Crystal & Symmetry & Case & Method & Remark & Result \\
\hline
MoS$_3$ (molybdenum trisulphide) & P2$_1$/m, monoclinic & - & rev-vdW-DF2 & - & density 4.58 g/cm³; ΔE vs. competing phases 312 meV per atom; electronic DOS g(E$_F$) 0.60 per eV per atom \\
intermetallic TiNi$_2$ZnAl$_4$ & I4/mmm, tetragonal & - & DFT-r2SCAN & - & main component V$_{zz}$ of the EFG tensor at Al 1.94 ×10²¹ V/m²; quadrupole asymmetry parameter for aluminum 0.48; Al quadrupolar coupling magnitude 6.87 MHz; highest-frequency Al NQR line 1.98 MHz \\
intermetallic Nb$_4$Ru$_5$Ir & P$\bar{1}$, triclinic & - & DFT-r2SCAN & - & DOS at E$_F$ with SOC 0.58 per eV per atom; cohesive energy with SOC 6.53 eV/atom \\
mu-Mo$_6$Co$_7$ & - & - & DFT-r2SCAN & - & DOS within ~0.4 eV of E$_F$ 1.064 states/eV per atom; spin polarization near the Fermi level -20.79 %; maximum spin magnetic moment on a single atom 1.899 Bohr magnetons \\
La6Sn3O2 & I4/mmm & (101) surface, 9.5 Å film & DFT-HSE06 & doubtful: it includes the strain energy of another functional's geometry & specific surface energy 0.8 J m⁻² \\
NiScO(BO$_3$) & Pmc2$_1$, orthorhombic & - & r²SCAN+U & - & formation energy per atom -2.7 eV/atom \\
CaZrGeO$_5$ & P$\bar{1}$, triclinic & diffusion of interstitial Ca, ion charge: 2, path: the easiest & r²SCAN on a learned potential's paths & - & E$_{mig}$ 0.80 eV \\
intermetallic Pd$_3$Au$_2$Zn$_2$ & R$\bar{3}$m, rhombohedral & - & DFT-r2SCAN & - & calculated band-gap energy (incl. SOC) 0.00 eV \\
C4H4MnN8O2 & P21/c & - & r²SCAN+rVV10 & - & spacing between the uppermost valence band and the next one of like spin 0.00 eV \\
intermetallic BaNi$_3$ & R$\bar{3}$m, rhombohedral & - & DFT-PBEsol & - & formation energy per atom 0.0 eV/atom \\
intermetallic Hf$_2$Pd$_9$Al & P4/mmm, tetragonal & - & DFT-r2SCAN & - & bare intraband plasma frequency ħω_p 3.07 eV; lowest bare plasma energy over all polarisations 2.86 eV; solar energy absorption of an opaque layer 45 %; luminous transmittance of a 10 nm thick film 11 %; width of the photon-energy range with hyperbolic dispersion 0.00 eV; mean imaginary dielectric constant ε₂ due to interband transitions at wavelengths of 800 to 2500 nm 17 \\
Na2CaP2S6·8H2O & C2/c & F on O's site, site 8f at 0.01 0.04 0.65 & r²SCAN+rVV10 with HSE06 band edges & - & transition level (+1/-1) above E$_v$ 2.12 eV; transition level (+1/-1) below E$_c$ 2.35 eV \\
CuSe$_6$Cl$_2$ & P$\bar{1}$, triclinic & - & r²SCAN+rVV10 & - & m$_e$* (DOS) 6.3 mₑ; effective density of states for electrons at room temperature 4e+20 cm⁻³; energy separation to the next conduction band of the same spin 0.88 eV; effective mass of holes 3.8 mₑ; valence band DOS mass 5.5 mₑ; effective valence band density of states (300 K) 3.2e+20 cm⁻³ \\
Co (100) (Fm$\bar{3}$m)/ZnS (100) (F$\bar{4}$3m) interface & - & - & r²SCAN+rVV10 & - & minimum atom–atom distance between film and substrate 2.23 Å; interface dipole potential -2.12 eV \\
calcium platinum tin antimonide Ca$_2$Pt$_4$SnSb$_3$ & P$\bar{4}$m2, tetragonal & - & DFT-r2SCAN & - & width of the photon-energy range with hyperbolic dispersion 0.00 eV; mean imaginary dielectric constant ε₂ due to interband transitions at wavelengths of 800 to 2500 nm 25 \\
scandium telluride Sc$_5$Te$_4$ & I4/m, tetragonal & - & r²SCAN+rVV10 & the magnetic order is undecided & largest atom-resolved magnetic moment 0.64 Bohr magnetons; saturation magnetisation μ_0M_s 0.21 T; Fermi-level spin polarization magnitude 30 %; energy by which FM order is favored over the best competing order 4 meV per magnetic atom \\
copper zinc tungsten oxide CuZn$_3$W$_4$O$_{16}$ & P2, monoclinic & - & DFT-r2SCAN & - & saturation magnetisation μ_0M_s 0.044 T \\
ordered MgIn$_{0.75}$Ga$_{0.25}$ & P4/mmm, tetragonal & - & DFT-r2SCAN & - & formation energy per atom -0.1 eV/atom \\
rubidium thallium fluoride RbTlF$_2$ & Pmc2$_1$, orthorhombic & - & DFT-r2SCAN & - & effective mass of electrons 0.47 mₑ \\
intermetallic Ni$_5$RhPt$_6$ & Immm, orthorhombic & - & DFT-r2SCAN & - & site-resolved magnetic moment (Rh) 0.86 Bohr magnetons \\
tin tantalum sulfide SnTa$_3$S$_6$ & P6$_3$/mcm, hexagonal & positive charge carriers (holes) & r²SCAN with spin–orbit coupling & The undoped crystal's own electrons and holes change the coefficient by 10 μV/K or more up to 10²¹ per cm³ at 300 K, up to 10²¹ at 600 K and up to 10²¹ at 900 K, and the second set's often at heavier doping and lower temperature too. Those values hang on the overlap, and on giving electrons and holes the same relaxation time. r2SCAN can close a real gap. HSE06 gives these bands no gap & Seebeck coefficient at room temperature and a carrier concentration of 1e+18 cm⁻³ 12 μV/K; Seebeck coefficient at room temperature and a carrier concentration of 1e+19 cm⁻³ 12 μV/K; Seebeck coefficient at room temperature and a carrier concentration of 1e+20 cm⁻³ 11 μV/K; Seebeck coefficient at room temperature and a carrier concentration of 1e+21 cm⁻³ 9 μV/K \\
InGa$_5$P$_2$As$_4$ & Pm, monoclinic & +2.4% biaxial strain in the (001) plane & GLLB-SC & - & calculated E$_g$^dir 0.702 eV \\
calcium bismuth oxide Ca$_2$Bi$_2$O$_7$ & C2/c, monoclinic & - & G₀W₀@r²SCAN (with r²SCAN's spin-orbit coupling added) & - & calculated G0W0+SOC direct band gap 2.12 eV; calculated direct QP gap minus fundamental QP gap (G_0W_0, SOC included) 0.04 eV \\
6R-CaGe2 & R-3m & holes & r²SCAN with spin–orbit coupling & The undoped crystal's own electrons and holes change the coefficient by 10 μV/K or more up to 10²⁰ per cm³ at 300 K, up to 10²⁰ at 600 K and up to 10²⁰ at 900 K, and the second set's often at heavier doping and lower temperature too. Those values, of which some even have their sign reversed, hang on the overlap, and on giving electrons and holes the same relaxation time. r2SCAN can close a real gap. HSE06 gives these bands no gap & maximum S²σ/τ at 900 K 5.2 ×10¹⁰ W/(m K² s) \\